Simulation summary

When La7GeN5 [Cmcm] is calculated with DFT-HSE06, the calculated VBM–CBM gap is 0.0 eV.

We ran DFT-r2SCAN on Ca3Al2N4 [Pnna] and found that its √⟨u_a²⟩ of N at 298 K is 0.084 Å, its root-mean-square displacement of nitrogen atoms along b at 298 K is 0.073 Å and its N c-axis RMS displacement at 298 K is 0.089 Å.

We ran r2SCAN+D3(BJ)-ATM on ordered Ba0.5Ca0.5S [P6_3/mmc] and found that its heat of formation is -2.5 eV atom⁻¹.

When Pt9Mn2Ta [P4/mmm] is calculated with DFT-r2SCAN, the Mn NQCC (absolute value) is 3.46 MHz and the highest nuclear quadrupole resonance frequency of manganese is 1.04 MHz.

We ran AM05 on SnGaTi4 [P-6m2] (ε_biax = -0.5% in the (0001) plane) and found that its average DOS within approximately ±0.2 eV of the Fermi level is 1.033 states/eV per atom.

When SnCuRhMn [F-43m] is calculated with DFT-r2SCAN, the elastic constant C11 is 156 GPa, the elastic constant C12 is 143 GPa and the elastic constant C44 is 80.2 GPa.

When AuRhTaTi [P4mm] is calculated with DFT-r2SCAN, the DOS at the Fermi level is 0.48 per eV per atom.

When an Al-for-Cd substitution (AlCd) in CdCu2Ca5 [Fmmm] (sublattice concentration 1/4) is calculated with DFT-HSE06, the average DOS within approximately ±0.4 eV of the Fermi level is 0.551 states/eV per atom.